First-principles data

Within r2SCAN, AlZnAu2Ba (I-4m2) is found to have an abs(CQ) for Zn of 7.81 MHz, a highest pure quadrupole resonance frequency of zinc of 2.34 MHz, a principal EFG component Vzz at the Al site of -1.13 ×10²¹ V/m², a ηQ(Al) of 0.00, an abs(CQ) for Al of 4.01 MHz and a highest pure quadrupole resonance frequency of aluminum of 1.20 MHz.